Computed values

- monoclinic TiO(20-1) deposited on tetragonal Sn(100): r2SCAN+rVV10 work of separation 1.65 J/m2, shortest nearest-neighbor distance across the interface 2.84 Å, work function difference (TiO minus Sn) -1.20 eV
- I4/mmm Ca2ZnN2(001) on P21/c TaON(100): r2SCAN+rVV10 work of separation 1.29 J/m2, shortest nearest-neighbor distance across the interface 2.48 Å, interfacial dipole shift -2.94 eV
- orthorhombic YSi(010) deposited on tetragonal CaCrO4(100): r2SCAN+rVV10 (remark: this method failed a lab check: work of separation) work of separation 2.28 J/m2
- cubic LaH2(111) deposited on hexagonal YGa2(11-20): r2SCAN+rVV10 work of separation 2.17 J/m2, shortest nearest-neighbor distance across the interface 2.25 Å, work function difference (LaH2 minus YGa2) -2.01 eV
- hexagonal Ti2AlN(0001) deposited on tetragonal CoSn2(101): r2SCAN+rVV10 work of separation 3.61 J/m2, shortest nearest-neighbor distance across the interface 2.57 Å, work function difference (Ti2AlN minus CoSn2) 0.46 eV
- hexagonal Ti2AlN(0001) deposited on cubic Mo3Ge(100): r2SCAN+rVV10 work of separation 4.91 J/m2, shortest nearest-neighbor distance across the interface 2.62 Å, work function difference (Ti2AlN minus Mo3Ge) 0.28 eV
- cubic Cr(100) deposited on rhombohedral Ba2NF(10-14): r2SCAN+rVV10 (remark: this method failed a lab check: work of separation) work of separation 1.15 J/m2
- I4/mmm MoSi2(101) on R-3m CaCN2(01-12): r2SCAN+rVV10 (remark: this method failed a lab check: work of separation) work of separation 0.787 J/m2
- hexagonal V2AlC(0001) deposited on cubic BAs(110): r2SCAN+rVV10 (remark: this method failed a lab check: work of separation) work of separation 3.59 J/m2
- tetragonal RuO2(100) deposited on cubic Li2Te(110), coincidence cell 4: r2SCAN+rVV10 (remark: this method failed a lab check: work of separation) work of separation 1.33 J/m2
- orthorhombic Li3PO4(100) deposited on 4H SiC(10-10): r2SCAN+rVV10 work of separation 1.13 J/m2, shortest nearest-neighbor distance across the interface 1.81 Å, interfacial dipole shift -1.92 eV
- rhombohedral BaTiO3(11-20) deposited on monoclinic LaTaO4(100): r2SCAN+rVV10 work of separation 1.34 J/m2, shortest nearest-neighbor distance across the interface 2.36 Å, interfacial dipole shift 0.27 eV
- R-3m Ca2Pt3O8(0001) on P-3m1 HfS2(0001): r2SCAN+rVV10 work of separation 0.49 J/m2, shortest nearest-neighbor distance across the interface 3.06 Å, interfacial dipole shift -1.76 eV
- cubic AgI(111)B deposited on trigonal PtS2(0001): r2SCAN+rVV10 work of separation 0.240 J/m2, shortest nearest-neighbor distance across the interface 2.54 Å, interfacial dipole shift 0.711 eV
- I41/amd Sn(100) on P63/mcm Ti5Si3(0001), fit 3: r2SCAN+rVV10 work of separation 2.48 J/m2, shortest nearest-neighbor distance across the interface 2.73 Å, work function difference (Sn minus Ti5Si3) 1.19 eV
- film of Co(0001) on BN(110) (zinc blende structure): r2SCAN+rVV10 (remark: this method failed its lab check) work of separation 1.91 J/m2, interfacial work of adhesion (bounded above by 2γ of the metal) 1.91 J/m2, angle of contact 105 deg; vs lab value: Co on BN (cubic): work of adhesion = 0.178 J/m² (polycrystal, liquid metal, high pressure high temperature contact, from solidified droplets, wetting angle)